r²SCAN with HSE06 band edges predicts that a vacant oxygen site (Vac_{O}) in AgI3O8 (space group Pnc2) (Wyckoff position 4c at (0.08, 0.25, 0.41), chemical potentials set by the host's decomposition phases) (remark: further charges may be stable) has a formation energy with Fermi level at valence band top (charge +2) of -0.87 eV, a formation energy with Fermi level at valence band top (charge +1) of 0.47 eV and a formation energy with Fermi level at valence band top (charge 0) of 1.55 eV.
r²SCAN with HSE06 band edges predicts that magnesium at the aluminum position (Mg_{Al}) in CuZn2AlSe4 (copper zinc aluminum selenide) (space group I-42m) (defect formation energy minimized over growth conditions) has a formation energy with Fermi level at valence band top (charge 0) of 1.15 eV and a formation energy with Fermi level at valence band top (charge -1) of 1.26 eV.
r²SCAN with HSE06 band edges gives carbon at the oxygen position (C_{O}) in AgBi3O2(PO4)2 (space group P1) (1a site (0.21, 0.51, 0.73), in equilibrium with the host's decomposition products) (remark: further charges may be stable) a formation energy with Fermi level at valence band top (charge 0) of 10.96 eV, a formation energy with Fermi level at valence band top (charge -1) of 12.47 eV and a formation energy with Fermi level at valence band top (charge -2) of 14.05 eV.
r²SCAN+rVV10 with HSE06 band edges gives tin at the antimony position (Sn_{Sb}) in BiSbTe3 (space group P2/m) (defect formation energy minimized over growth conditions) a formation energy with Fermi level at valence band top (charge 0) of 0.26 eV and a formation energy with Fermi level at valence band top (charge -1) of 0.26 eV.
r²SCAN+rVV10 with HSE06 band edges predicts that F on S's site in Ag3NbS4 (space group P-43m) (in the growth that favours it most) has a formation energy with Fermi level at valence band top (charge +1) of 0.94 eV, a formation energy with Fermi level at valence band top (charge 0) of 2.34 eV and a formation energy with Fermi level at valence band top (charge -1) of 4.19 eV.
r²SCAN with HSE06 band edges gives F on Se's site in BaAgSeF (space group P4/nmm) (in the growth that favours it most) (remark: further charges may be stable) a formation energy with Fermi level at valence band top (charge +1) of 0.84 eV, a formation energy with Fermi level at valence band top (charge 0) of 2.08 eV and a formation energy with Fermi level at valence band top (charge -1) of 3.19 eV.
r²SCAN with HSE06 band edges gives a vacant magnesium site (Vac_{Mg}) in Mg2Zn3SeS4 (space group I-4m2) (defect formation energy minimized over growth conditions) (remark: further charges may be stable) a formation energy with Fermi level at valence band top (charge +4) of 1.48 eV, a formation energy with Fermi level at valence band top (charge +3) of 1.07 eV, a formation energy with Fermi level at valence band top (charge +2) of 1.04 eV, a formation energy with Fermi level at valence band top (charge 0) of 2.40 eV, a formation energy with Fermi level at valence band top (charge -1) of 3.17 eV and a formation energy with Fermi level at valence band top (charge -2) of 5.19 eV.
r²SCAN+rVV10 with HSE06 band edges gives Te vacancy in Zn2TeSe (space group P-4m2) (in the growth that favours it most) a formation energy with Fermi level at valence band top (charge +2) of 0.45 eV, a formation energy with Fermi level at valence band top (charge +1) of 1.66 eV, a formation energy with Fermi level at valence band top (charge 0) of 2.03 eV, a formation energy with Fermi level at valence band top (charge -1) of 3.73 eV and a formation energy with Fermi level at valence band top (charge -2) of 5.04 eV.
r²SCAN+rVV10 with HSE06 band edges predicts that Li on Mg's site in Cu2MgSiTe3S (space group Cm) (in the growth that favours it most) has a formation energy with Fermi level at valence band top (charge 0) of 0.38 eV and a formation energy with Fermi level at valence band top (charge -1) of 0.43 eV.
r²SCAN with HSE06 band edges gives Ga vacancy in CuAu-ordered GaAlAs2 (space group P-4m2) (in the growth that favours it most) (remark: further charges may be stable) a formation energy with Fermi level at valence band top (charge +1) of 2.67 eV, a formation energy with Fermi level at valence band top (charge -1) of 3.83 eV, a formation energy with Fermi level at valence band top (charge -2) of 4.42 eV and a formation energy with Fermi level at valence band top (charge -3) of 5.58 eV.
r²SCAN with HSE06 band edges predicts that a vacant bismuth site (Vac_{Bi}) in YBiO4 (yttrium bismuth oxide) (space group P2/c) (μ_i fixed by the host's decomposition phases) has a formation energy with Fermi level at valence band top (charge -5) of 15.21 eV.
r²SCAN with HSE06 band edges predicts that O on F's site in TmMoO4F (space group C2/m) (in the growth that favours it most) has a formation energy with Fermi level at valence band top (charge 0) of 1.95 eV and a formation energy with Fermi level at valence band top (charge -1) of 4.88 eV.
r²SCAN with HSE06 band edges gives aluminum at the zinc position (Al_{Zn}) in ordered Mg0.2Zn0.8S (space group P3m1) (growth environment in which the defect forms most readily, lattice site 1b (1/3, 2/3, 0.7)) a formation energy with Fermi level at valence band top (charge +1) of -2.04 eV, a formation energy with Fermi level at valence band top (charge 0) of 1.36 eV and a formation energy with Fermi level at valence band top (charge -1) of 5.36 eV.
r²SCAN with HSE06 band edges gives silver at the calcium position (Ag_{Ca}) in cotunnite-type CaH2 (space group Pnma) (defect formation energy minimized over growth conditions) (remark: further charges may be stable) a formation energy with Fermi level at valence band top (charge +3) of -0.61 eV, a formation energy with Fermi level at valence band top (charge +2) of 1.26 eV, a formation energy with Fermi level at valence band top (charge +1) of 2.09 eV, a formation energy with Fermi level at valence band top (charge 0) of 3.86 eV, a formation energy with Fermi level at valence band top (charge -1) of 5.41 eV and a formation energy with Fermi level at valence band top (charge -2) of 9.73 eV.
r²SCAN with HSE06 band edges predicts that a vacant dysprosium site (Vac_{Dy}) in monoclinic Dy2O3 (4i site at (0.19, 0, 0.14), under the growth conditions most favorable for the defect) has a formation energy with Fermi level at valence band top (charge +3) of 3.26 eV, a formation energy with Fermi level at valence band top (charge +2) of 3.92 eV, a formation energy with Fermi level at valence band top (charge -1) of 6.90 eV, a formation energy with Fermi level at valence band top (charge -2) of 7.87 eV and a formation energy with Fermi level at valence band top (charge -3) of 9.57 eV.
r²SCAN with HSE06 band edges predicts that a vacant barium site (Vac_{Ba}) in double perovskite Ba2YTaO6 (space group Fm-3m) (defect formation energy minimized over growth conditions) (remark: further charges may be stable; The perfect crystal gains by a distortion that a defect or a carrier set off in another calculation, so it is probably unstable at 0 K, and these numbers are for the undistorted form) has a formation energy with Fermi level at valence band top (charge +2) of 3.21 eV, a formation energy with Fermi level at valence band top (charge 0) of 4.00 eV, a formation energy with Fermi level at valence band top (charge -1) of 4.18 eV and a formation energy with Fermi level at valence band top (charge -2) of 5.00 eV.
r²SCAN with HSE06 band edges predicts that chlorine at the fluorine position (Cl_{F}) in α-PbO2-type MgF2 (defect formation energy minimized over growth conditions) has a formation energy with Fermi level at valence band top (charge +2) of -1.38 eV, a formation energy with Fermi level at valence band top (charge +1) of -0.79 eV and a formation energy with Fermi level at valence band top (charge 0) of 1.27 eV.
r²SCAN with HSE06 band edges gives an indium-on-copper antisite defect (In_{Cu}) in CuIn2PS2 (space group I-4m2) (defect formation energy minimized over growth conditions) (remark: further charges may be stable) a formation energy with Fermi level at valence band top (charge +2) of -0.82 eV, a formation energy with Fermi level at valence band top (charge +1) of 0.11 eV and a formation energy with Fermi level at valence band top (charge 0) of 1.08 eV.
r²SCAN+rVV10 with HSE06 band edges gives a magnesium-on-zinc antisite defect (Mg_{Zn}) in MgHgZn2Se4 (magnesium mercury zinc selenide) (space group I-42m) (defect formation energy minimized over growth conditions) a formation energy with Fermi level at valence band top (charge 0) of 0.01 eV.
r²SCAN+rVV10 with HSE06 band edges gives antimony at the tin position (Sb_{Sn}) in SnO (tin oxide) (space group Pmn2_1) (defect formation energy minimized over growth conditions) (remark: further charges may be stable) a formation energy with Fermi level at valence band top (charge -1) of 3.17 eV.
r²SCAN with HSE06 band edges gives Mg on Nd's site in Nd(IO3)3 (space group P21/c) (in equilibrium with the phases into which the crystal would decompose) (remark: further charges may be stable) a formation energy with Fermi level at valence band top (charge +2) of 0.27 eV, a formation energy with Fermi level at valence band top (charge +1) of 1.28 eV and a formation energy with Fermi level at valence band top (charge -1) of 3.66 eV.
r²SCAN with HSE06 band edges gives Cu vacancy in Cu10Te4S13 (space group Cm) (site 2a at 0 0 0, in the growth that favours it most) (remark: further charges may be stable) a formation energy with Fermi level at valence band top (charge -1) of 0.81 eV.
r²SCAN with HSE06 band edges predicts that magnesium at the lanthanum position (Mg_{La}) in La3GaO6 (lanthanum gallium oxide) (space group Cmc2_1) (Wyckoff site 8b, x = 0.19, y = 0.39, z = 0.04, growth conditions minimizing the defect formation energy) (remark: further charges may be stable) has a formation energy with Fermi level at valence band top (charge +1) of 0.82 eV, a formation energy with Fermi level at valence band top (charge 0) of 2.44 eV and a formation energy with Fermi level at valence band top (charge -1) of 3.66 eV.
r²SCAN+rVV10 with HSE06 band edges predicts that S on As's site in CdInAsS (space group R3m) (in the growth that favours it most) has a formation energy with Fermi level at valence band top (charge +1) of -0.56 eV and a formation energy with Fermi level at valence band top (charge 0) of 0.34 eV.
r²SCAN+rVV10 with HSE06 band edges predicts that magnesium at the aluminum position (Mg_{Al}) in Cu2Al2Te3S (space group C2) (defect formation energy minimized over growth conditions) has a formation energy with Fermi level at valence band top (charge 0) of 1.23 eV and a formation energy with Fermi level at valence band top (charge -1) of 1.29 eV.
r²SCAN with HSE06 band edges gives B vacancy in BiBO3 (space group P21/c) (in the growth that favours it most) a formation energy with Fermi level at valence band top (charge +2) of 1.87 eV, a formation energy with Fermi level at valence band top (charge +1) of 2.57 eV, a formation energy with Fermi level at valence band top (charge 0) of 4.00 eV, a formation energy with Fermi level at valence band top (charge -1) of 5.08 eV and a formation energy with Fermi level at valence band top (charge -2) of 6.66 eV.
r²SCAN with HSE06 band edges predicts that Br on Te's site in Sr2TeF2 (space group I4/mmm) (in the growth that favours it most) (remark: further charges may be stable) has a formation energy with Fermi level at valence band top (charge +1) of -2.10 eV and a formation energy with Fermi level at valence band top (charge 0) of 0.88 eV.
r²SCAN with HSE06 band edges predicts that sulfur at the nitrogen position (S_{N}) in Zr3N4 (zirconium nitride) (space group Pnma) (Wyckoff position 4c at (0.36, 0.25, 0.48), chemical potentials set by the host's decomposition phases) (remark: further charges may be stable) has a formation energy with Fermi level at valence band top (charge +1) of 0.44 eV and a formation energy with Fermi level at valence band top (charge 0) of 2.41 eV.
r²SCAN with HSE06 band edges gives Mg on Y's site in Y2MoO3(SeO3)3 (space group P-1) (site 2i at 0.27 0.36 0.49, in the growth that favours it most) a formation energy with Fermi level at valence band top (charge +2) of 1.17 eV, a formation energy with Fermi level at valence band top (charge 0) of 1.95 eV and a formation energy with Fermi level at valence band top (charge -1) of 3.04 eV.
r²SCAN with HSE06 band edges gives lithium at the mercury position (Li_{Hg}) in Cu2HgO4 (copper mercury oxide) (space group I4_1/a) (μ_i fixed by the host's decomposition phases) (remark: further charges may be stable) a formation energy with Fermi level at valence band top (charge +1) of 1.40 eV and a formation energy with Fermi level at valence band top (charge -1) of 2.24 eV.
r²SCAN+rVV10 with HSE06 band edges gives a zinc-on-mercury antisite defect (Zn_{Hg}) in ordered Hg0.5Zn0.5Se (space group I-42d) (defect formation energy minimized over growth conditions) a formation energy with Fermi level at valence band top (charge 0) of 0.02 eV.
r²SCAN with HSE06 band edges predicts that carbon at the nitrogen position (C_{N}) in Sr7GeN6 (space group Pbcn) (Wyckoff position 8d at (0.04, 0.4, 0.36), chemical potentials set by the host's decomposition phases) has a formation energy with Fermi level at valence band top (charge +1) of 3.06 eV, a formation energy with Fermi level at valence band top (charge 0) of 3.83 eV and a formation energy with Fermi level at valence band top (charge -1) of 5.32 eV.